Computed values

r2SCAN predicts that orthorhombic Nb$_3$PN in Cmcm, orthorhombic has an imaginary part of the interband dielectric function at 0.5 eV of 132, an imaginary part of the interband dielectric function at 0.75 eV of 89, an imaginary part of the interband dielectric function at 1 eV of 56, an imaginary part of the interband dielectric function at 1.25 eV of 38, an imaginary part of the interband dielectric function at 1.5 eV of 27 and an imaginary part of the interband dielectric function at 2 eV of 18.
r2SCAN predicts that T′-Pr$_2$CuO$_4$ (at 600 K) has a lattice thermal conductivity of 3.7 W/(m·K), a κ$_{lat}$ without phonon-isotope scattering of 3.7 W/(m·K), a phonon thermal conductivity κ$_{ph}$ in grains of size 100 nm of 3.1 W/(m·K), a lattice thermal diffusivity (D$_{lat}$) of 1.3 mm²/s, an isochoric volumetric heat capacity of 2.82 MJ/(m³ K) and a mode-heat-capacity-weighted average anharmonic linewidth as a percentage of frequency of 6.1.
r2SCAN predicts that orthorhombic LaCuIn$_4$ in Cmcm, orthorhombic has an unsigned quadrupole coupling constant (QCC) of Cu of 3.01 MHz and a maximum copper nuclear quadrupole resonance (NQR) frequency of 1.65 MHz.
HSE06 gives trigonal CsMn$_2$GeCl$_8$ in P$\bar{3}$, trigonal a calculated E$_g$ (direct) of 1.87 eV.
PBEsol gives tetragonal Pd$_5$InAl$_2$ in I4/mmm, tetragonal an incompressibility of 167 GPa.
r2SCAN shifted to the HSE06 gap predicts that orthorhombic LaSiAs$_3$ in Pna2$_1$, orthorhombic has a refractive index at 589 nm for light polarized along a of 3.92, a refractive index n along [010] at λ = 589 nm of 4.10 and a real part of the refractive index for E ∥ c at 589 nm of 4.11.
DD-PBE0 gives Lu3O4At in P4/mmm a calculated band gap of 2.76 eV.
r2SCAN with HSE06 band edges gives the ZrRh$_3$–3C-SiC(001) interface (remark: this method failed its lab check) an n-type Schottky barrier of 0.56 eV and a p-type Schottky barrier of 1.67 eV.